Simulation summary

formula	symmetry	system	functional	surface energy [J/m2]
Y$_{2}$CS	P6$_{3}$/mmc, No. 194	(11$\bar{2}$0) facet, 5.5 Å thick film	HSE06 hybrid DFT	1.7